DFT results

We ran r2SCAN on the lanthanum rhodium phosphide LaRhP2 (space group R-3m) and found that its colour CIELAB (L*) is 74, its colour CIELAB (a*) is 2, its colour CIELAB (b*) is 1 and its colour CIELAB (C*) is 2.
When intermetallic Ca2Pd3GaAl4 (space group P-4m2) is calculated with r2SCAN, the colour CIELAB (L*) is 87, the colour CIELAB (a*) is -3, the colour CIELAB (b*) is 6 and the colour CIELAB (C*) is 7.
We ran r2SCAN on Mg2PdGa6 (space group C2/m) and found that its colour CIELAB (L*) is 89, its colour CIELAB (a*) is -1, its colour CIELAB (b*) is 1 and its colour CIELAB (C*) is 1.
We ran r2SCAN on the titanium ruthenium carbide TiRuC (space group P-62m) and found that its colour CIELAB (L*) is 79, its colour CIELAB (a*) is -2, its colour CIELAB (b*) is 2 and its colour CIELAB (C*) is 2.
We ran r2SCAN on intermetallic MgNiIn4 (space group I4/mcm) and found that its colour CIELAB (L*) is 88, its colour CIELAB (a*) is 0.00, its colour CIELAB (b*) is -1 and its colour CIELAB (C*) is 1.
We ran r2SCAN on intermetallic ScMg2Sn2 (space group Cmcm) and found that its colour CIELAB (L*) is 85, its colour CIELAB (a*) is 1, its colour CIELAB (b*) is 1 and its colour CIELAB (C*) is 1.
We ran r2SCAN on intermetallic VFeNiPt (space group I-4m2) and found that its colour CIELAB (L*) is 83, its colour CIELAB (a*) is 0.00, its colour CIELAB (b*) is -1 and its colour CIELAB (C*) is 1.
We ran r2SCAN on CaAg3Au2 (space group C2/m) and found that its colour CIELAB (L*) is 89, its colour CIELAB (a*) is -1, its colour CIELAB (b*) is 8 and its colour CIELAB (C*) is 8.